Calculations on Ti₃ReNi₂ (space group P4/mmm) with HSE06 yield a cell volume V of 83.40 Å³ and a number of atoms in the cell of 6.

With MACE-MPA-0 (machine-learned potential), we obtain for Sc₆Ag₅Sn (space group Immm) a cell volume V of 496.4 Å³ and a number of atoms in the cell of 24.

With r²SCAN, we obtain for HgSn (space group Pm-3m) (remark: doubtful) a cell volume V (Z = 1) of 51.58 Å³.

Calculations on zinc-blende magnesium monoxide with r²SCAN yield a cell volume V of 94.70 Å³ and a number of formula units Z of 4.

With BEEF-vdW, we obtain for Li₃Ga (space group Fm-3m) a cell volume V (Z = 4) of 254.7 Å³ and a volume per atom of 15.92 Å³.

Calculations on W₃Ag (space group P2/m) with PET-MAD-S 1.6 (machine-learned potential) yield a cell volume V (4 atoms) of 64.88 Å³.

With SevenNet-0 (machine-learned potential), we obtain for Nb₂TeC (space group Imm2) (remark: doubtful: it relaxed to a cell whose proportions differ from the given one's by over 8%) a cell volume V (8 atoms) of 135.3 Å³ and a volume per atom of 16.92 Å³.

With r²SCAN, we obtain for Sr₃Ni₂O₆ (space group I4/mmm) a cell volume V of 287.1 Å³, a number of formula units Z of 2 and a volume per atom of 13.05 Å³.

With PBEsol, we obtain for CrPt₄CoP (space group P4/mmm) (remark: doubtful) a cell volume V (7 atoms) of 98.41 Å³.

Calculations on Nb5Au (space group C2/m) with PET-MAD-S 1.6 (machine-learned potential) yield a cell volume V of 216.5 Å³ and a number of atoms in the cell of 12.

With non-SCC DFTB (tight binding), we obtain for Si₂CN₄ (space group Aea2) a cell volume V of 331.2 Å³, a number of atoms in the cell of 28 and a volume per atom of 11.83 Å³.

With SevenNet-0 (machine-learned potential), we obtain for Sr₂LaNbO₆ (space group C2/m) a cell volume V (Z = 2) of 312.1 Å³.

Calculations on fluorite-type silicon(IV) oxide with rVV10 yield a cell volume V of 98.22 Å³ and a number of atoms in the cell of 12.

With r2SCAN+D4, we obtain for (C₃N₃Cl₃)(CCl₄) (space group R3m) a cell volume V (hexagonal axes, 42 atoms) of 917.7 Å³ and a volume per atom of 21.85 Å³.

With PBEsol, we obtain for Li₂MnSiSe₄ (space group I-42m) a cell volume V (16 atoms) of 360.9 Å³.

Calculations on Cu₂InGaSe₄ (space group I-4) with LDA yield a cell volume V of 371.9 Å³, a number of atoms in the cell of 16 and a volume per atom of 23.24 Å³.